First-principles data

[DFT-r2SCAN] hexagonal Zn3V2Hf2 (P6/mmm): magnetic moment = 0.00 μB per atom
[r2SCAN+rVV10] PtBr3 (R-3): me* (∥ ab) = 4.4 m_0, electron effective mass me* along the c direction = 2.2 m_0
[DFT-r2SCAN] Mn4ZnAlC2 (P-6m2): ωp = 2.36 eV, RMS Fermi velocity = 2.63 ×10⁵ m/s, bulk resistivity × electron mean free path = 26.0 ×10⁻¹⁶ Ω m², ωp,min = 2.19 eV, highest plasma frequency ωp in any direction = 2.68 eV, resistivity scaling figure of merit ρλ for the best axis = 22.7 ×10⁻¹⁶ Ω m²
[r2SCAN shifted to the HSE06 gap] rhombohedral Al3KFr2F12 (R-3m): direct-transition absorption onset at α = 1 × 10⁴ cm⁻¹ = 9.19 eV, theoretical absorption onset energy minus bandgap = 0.21 eV, direct-transition absorption onset at α = 10 × 10⁴ cm⁻¹ = 10.17 eV, linear absorption coefficient (direct transitions, 589 nm) = 0.00 per μm, ideal solar cell efficiency η (thickness L = 0.5 μm, direct absorption) = 0.0 %
[DFT-r2SCAN] trigonal ZnAgGdP2 (P3m1): energy separation to the next valence band of the same spin = 0.00 eV
[DFT-r2SCAN] monoclinic Y2DyLi3S6 (C2/m): effective mass of electrons along the crystallographic a axis = 0.45 m_0, electron mass parallel to the b-axis = 0.46 m_0, electron effective mass perpendicular to the ab plane = 0.56 m_0
[OFR2] Mg6Pd5Sn (C2/m), neutral Pd vacancy (site 3 of 3), 24-atom cell: electronic DOS in a window of about ±0.4 eV centered on the Fermi energy = 0.350 states/eV per atom
[r2SCAN+U] cubic Fe2CaO4 (Fd-3m): hull distance = 84 meV per atom, crystal density = 4.20 g/cm3 [experiment: Fe2CaO4 (Pnma): density = 4.81 g/cm³]